Simulation summary

Task: estimate the HSE06 result for Ru$_{Zr}$ in m-zirconia (remark: further charges may be stable).
Answer: transition level above valence band (+3/+2) 0.01 eV, transition level below conduction band (+3/+2) 5.25 eV, transition level above valence band (+2/+1) 0.45 eV, transition level below conduction band (+2/+1) 4.80 eV, transition level above valence band (+1/0) 2.24 eV and transition level below conduction band (+1/0) 3.02 eV